Calculated properties

According to r²SCAN+U, the Vac_Ca^× defect in Ca2V3O8 (C2/m) (Ca-rich) has a change of net moment of -2 μB.